{"compound": "Ba2MnReO6", "space_group": "Fm-3m, No. 225", "method": "r²SCAN+U", "E_hull [meV atom⁻¹]": 0.0, "density of states at the Fermi energy [per eV per atom]": 0.33, "bare electronic specific heat coefficient γ [mJ/(mol K²)]": 7.9, "crystal density [g/cm^3]": 7.42, "energy of formation including the spin-orbit interaction [eV/atom]": -2.593}
{"compound": "Ga2BiSb", "space_group": "I-42d, No. 122", "method": "r²SCAN+rVV10", "E_hull [meV atom⁻¹]": 6, "cohesion energy [eV/atom]": 2.95, "density of states at the Fermi energy [per eV per atom]": 0.003, "bare electronic specific heat coefficient γ [mJ/(mol K²)]": 0.032, "crystal density [g/cm^3]": 6.52, "energy of formation including the spin-orbit interaction [eV/atom]": -0.081}
{"compound": "Pt10CoNi", "space_group": "P2/m, No. 10", "method": "PBEsol+DMFT", "remark": "not the ground state", "electronic specific heat coefficient [mJ/(mol K²)]": 124.8}
{"compound": "amorphous 75HfO2-25MgO (mol%)", "method": "r²SCAN+rVV10", "remark": "a learned potential made the glass", "vibrational entropy at 300 K [k_B per atom]": 2.37, "zero point energy EZP [meV atom⁻¹]": 68.3}